DFT results

At the DFT-r2SCAN level, Sr3Nb2As4 in Pmn2_1 shows a calculated density of 5.17 g cm⁻³, an E_hull (compound itself excluded from the hull) of 88 meV per atom, a crystal binding energy relative to isolated atoms of 4.32 eV per atom and a density of states at the Fermi energy of 0.56 per eV per atom.
According to DFT-r2SCAN, PbSn3O8 in P3_221 has a calculated density of 5.78 g cm⁻³, an E_hull (compound itself excluded from the hull) of 399 meV per atom and a crystal binding energy relative to isolated atoms of 4.19 eV per atom.
According to r²SCAN+rVV10, Na7O3(OH) in P4/nmm has a calculated density of 2.33 g cm⁻³, an E_hull (compound itself excluded from the hull) of 25 meV per atom and a crystal binding energy relative to isolated atoms of 3.19 eV per atom.
According to DFT-r2SCAN, Ba2YIn2O3 in P4/nmm has a calculated density of 5.91 g cm⁻³, an E_hull (compound itself excluded from the hull) of 33 meV per atom, a crystal binding energy relative to isolated atoms of 5.07 eV per atom and a density of states at the Fermi energy of 0.08 per eV per atom.
At the DFT-r2SCAN level, Cu3ZrO5 in P-1 shows a calculated density of 5.91 g cm⁻³, an E_hull (compound itself excluded from the hull) of 204 meV per atom and a crystal binding energy relative to isolated atoms of 5.07 eV per atom.
According to DFT-r2SCAN, luzonite Cu3AsS4 has a calculated density of 4.511 g cm⁻³, an average nearest-neighbor distance of 2.268 Å, a cell length a of 5.259 Å, a c of 10.48 Å and a mean As-site bond distance (CN = 4) of 2.261 Å. Experimentally, it has a density of 4.4 g/cm³ (luzonite) and a = 5.289, c = 10.44 Å (luzonite).
According to DFT-r2SCAN, amorphous Co34Fe29B24Ta13 (remark: a learned potential made the glass) has a mass density (ρ) of 9.68 g cm⁻³.
At the DFT-r2SCAN level, rock-salt LaN in Fm-3m shows a calculated density of 6.80 g cm⁻³, an E_hull (compound itself excluded from the hull) of 12 meV per atom and a crystal binding energy relative to isolated atoms of 5.88 eV per atom. Measurements on it find a density of 6.85 g/cm³ (cubic, theoretical (fully dense) density) and a cohesive energy of 1205 kJ/mol, or 6.244 eV per atom (heats of formation).
According to DFT-r2SCAN, strontium hexagallate in P6_3mc has a calculated density of 6.14 g cm⁻³, an E_hull (compound itself excluded from the hull) of -3 meV per atom and a crystal binding energy relative to isolated atoms of 4.98 eV per atom.
According to r²SCAN+rVV10, amorphous As23Sn12Te65 (remark: a learned potential made the glass) has a mass density (ρ) of 5.676 g cm⁻³, an elastic modulus of 21.854 GPa, an average CN of 2.603, an average nearest-neighbor bond length of 2.796 Å and a formation energy per atom (E_form) of 0.043 eV per atom.
At the DFT-r2SCAN level, RuGe2 in I4/mcm shows a calculated density of 8.791 g cm⁻³, an average nearest-neighbor distance of 2.542 Å, a cell length a of 5.797 Å, a c of 5.538 Å and a mean Ge-site bond distance (CN = 15) of 2.992 Å.
According to DFT-PBEsol, DyRhZn2 in Fm-3m has a calculated density of 10.03 g cm⁻³ and a density of states at the Fermi energy of 0.96 per eV per atom.